At the HSE06 hybrid DFT level, Cl<sub>O</sub> in thortveitite-type YPS (site 2c at 0 0 0.5) (remark: further charges may be stable) shows a transition level (+1/-1) above E<sub>v</sub> of 5.87 eV and a transition level (+1/-1) below E<sub>c</sub> of 0.72 eV.